DFT (r2SCAN) gives LaYRuCu (F-43m) a formation energy of -0.20 eV/atom.
DFT (r2SCAN) predicts that ZnGe(PO4)2 (C2/m) (at 300 K) has a median speed (heat carriers) of 3.4 km/s.
PET-OMAD-S (machine-learned potential) gives rhombohedral K₃Cu₃Sb₂ (R3̄m, no. 166) a bulk modulus of 22 GPa.
PBEsol+DMFT predicts that tetragonal KMnF₃ (I4/mcm, no. 140) (remark: not the ground state) has a largest lasting moment of a d shell in the paramagnet of 4.911 μB and a largest instantaneous moment of a d shell of 4.920 μB.
r2SCAN+U predicts that RbVF3 (Pm-3m) has a rms displacement along one axis at 0 K (Rb) of 0.047 Å, a rms displacement along one axis at 0 K (V) of 0.040 Å and a rms displacement along one axis at 0 K (F) of 0.066 Å.
SOGGA11 predicts that orthorhombic HfSnZnN (Cmcm, no. 63) has a formation energy of -0.29 eV/atom.
DFT (r2SCAN) predicts that orthorhombic ZrIrAs (Imm2, no. 44) has a formation energy of -0.99 eV/atom.
DFT (r2SCAN) gives rhombohedral Ba₃Rh(BO₃)₃ (R3̄, no. 148) a formation energy of -2.66 eV/atom.
DFT (r2SCAN) gives monoclinic Sr₂ZrSe₄ (P2₁/m, no. 11) a density of 4.83 g/cm³, an energy above competing phases of 81 meV/atom and a cohesive energy of 4.72 eV/atom.
r2SCAN+U gives monoclinic Rb₂U₃NpO₁₂ (C2/m, no. 12) an energy above hull of 55 meV/atom and a density of 6.10 g/cm³.
DFT (r2SCAN) gives monoclinic Ba₂Ag(BO₃)₂ (C2/m, no. 12) (at 300 K) a median free path (heat carriers) of 18 nm, a median speed (heat carriers) of 2.2 km/s and a median lifetime (heat carriers) of 7.7 ps.
HSEsol predicts that monoclinic Ta₇VC₄ (Pm, no. 6) has a density of states within about 0.4 eV of the Fermi level of 0.191 states/eV per atom.